DFT results

AgCuZnSiTe4 in I-4 was studied in r²SCAN, where its unit cell volume equals 449.6 Å³, its number of atoms in the cell equals 16 and its volume per atom equals 28.10 Å³.

Within r²SCAN, ZrBe2 in P6/mmm is found to have a unit cell volume of 40.95 Å³ and a number of atoms in the cell of 3.